DFT results

## Al₆C₃N₂ (R-3m), P atom occupying a C lattice site (4-fold site), 1 in 12
PBEsol+D3(BJ) results
calculated energy gap between occupied and unoccupied states: 0.000 eV

## pyrochlore Lu₂O₇Sn₂, Dy atom occupying a Lu lattice site, 1 in 8
DD-PBE0 results
calculated energy gap between occupied and unoccupied states: 5.048 eV
cell spin magnetic moment: 5 μB
largest local magnetic moment (spin contribution): 4.929 μB

## AgBC4N4 (P-43m), Cu substituting for B, 1 in 4
r2SCAN results
calculated energy gap between occupied and unoccupied states: 1.524 eV

## O₅TaV (Pnma), Ru atom occupying a vanadium lattice site, 1 in 4
LC-ωPBE results
calculated energy gap between occupied and unoccupied states: 7.157 eV
cell spin magnetic moment: 1 μB
largest local magnetic moment (spin contribution): 0.495 μB

## BiSbOS2 (P4/nmm), P substituting for S (1-fold site), 5% P
rVV10 results
calculated energy gap between occupied and unoccupied states: 0.000 eV

## roquesite (CuInS₂), Ta atom occupying a Cu lattice site, 1 in 8
LDA results
remark: doubtful: the moment doesn't fit the electron count, so bands are partly filled on this k-mesh
calculated energy gap between occupied and unoccupied states: 0.000 eV

## Cd₄Hg₂S₃Te₃ (P1), neutral Cd-site vacancy (site 1 of 4), 24-atom cell
PBEsol results
calculated energy gap between occupied and unoccupied states: 0.000 eV

## CuSbSe₃Sn (P2₁/m), neutral Sb on the Se site (next to 3 Cu), 24-atom cell
HSE06 results
calculated energy gap between occupied and unoccupied states: 0.000 eV

## Al₂CNb₃ (P4₁32), In atom occupying a Nb lattice site, 1 in 12
r²SCAN+SOC results
calculated energy gap between occupied and unoccupied states: 0.000 eV

## MgHg3Te4 (I-42m), Cd substituting for Hg (site 1 of 2), 1 in 12
N12 results
calculated energy gap between occupied and unoccupied states: 0.080 eV

## CdCu₂GeSe₄ (Pc)
HISS results
calculated energy gap between occupied and unoccupied states: 1.326 eV

## Mo₄SSe₅Te₂ (P3m1), neutral Mo-site vacancy (site 3 of 4), 36-atom cell
HSEsol results
remark: doubtful: the moment doesn't fit the electron count, so bands are partly filled on this k-mesh
calculated energy gap between occupied and unoccupied states: 0.000 eV
cell spin magnetic moment: 2.883 μB
largest local magnetic moment (spin contribution): 0.452 μB

## GeOSr₃ (Imma), As atom occupying a Ge lattice site, 1 in 8
PBEsol results
calculated energy gap between occupied and unoccupied states: 0.000 eV

## Cd₂Hg₃S₃Se₂ (Imm2), neutral interstitial Li, 30-atom cell
rev-vdW-DF2 results
calculated energy gap between occupied and unoccupied states: 0.000 eV

## alpha-PbO2-type GeO₂, Ni atom occupying a Ge lattice site, 1 in 8
HSE06 results
calculated energy gap between occupied and unoccupied states: 2.599 eV

## GaInO₄Zn (Cmcm), Mg atom occupying an In lattice site, 1 in 4
r2SCAN results
calculated energy gap between occupied and unoccupied states: 0.000 eV

## CrVP2O8F2 (P-1), neutral Cr interstitial, 28-atom cell
r²SCAN0 results
calculated energy gap between occupied and unoccupied states: 1.643 eV
cell spin magnetic moment: 12 μB
largest local magnetic moment (spin contribution): 2.611 μB

## CdCu₂Se₃SnTe (Cm), Ni atom occupying a Cu lattice site, 25% Ni
CAM-B3LYP results
calculated energy gap between occupied and unoccupied states: 2.761 eV
cell spin magnetic moment: 1 μB
largest local magnetic moment (spin contribution): 0.930 μB

## Ba4PbSn3O12 (Im-3m)
MVS results
calculated energy gap between occupied and unoccupied states: 1.260 eV

## AsGa₂In₅Sb₆ (Cm), Pb atom occupying a Ga lattice site (next to 1 As and 3 Sb), 1 in 6
HSE06 results
calculated energy gap between occupied and unoccupied states: 0.000 eV

## Ga₅In₂Sb₇ (I-4m2)
SCAN+rVV10 results
calculated energy gap between occupied and unoccupied states: 0.000 eV

## Cd₄Hg₄S₅Te₃ (Pm), Bi atom occupying a Te lattice site (site 1 of 3), 1 in 6
HSE03 results
calculated energy gap between occupied and unoccupied states: 0.000 eV

## In6GaAs5Sb2 (Cm), Pb substituting for In (site 1 of 6), 1 in 18
HSE06 results
calculated energy gap between occupied and unoccupied states: 0.000 eV

## Mn₃Rb₂S₄ (Ibam), neutral interstitial O, 36-atom cell
SOGGA11 results
remark: not the ground state
calculated energy gap between occupied and unoccupied states: 0.114 eV